Ni5SbAs [P4/mmm]
functional: DFT (r2SCAN)
energy above the convex hull: 12 meV per atom
E_coh: 4.27 eV/atom
electronic DOS g(EF): 0.77 per eV per atom
unrenormalized Sommerfeld coefficient γ0: 12.74 mJ/(mol K²)
density ρ: 9.07 g/cm3
formation enthalpy with spin-orbit coupling: -0.167 eV/atom